Simulation summary

[HSE06+D3(BJ)] Hf2Ta2TeS3Se4 (Cm, monoclinic) (remark: doubtful: it includes the strain energy of another functional's geometry): energy of mixing from HfTaS2Se2 and HfTaTe2Se2 in the P2/m structure = 7.076 meV/atom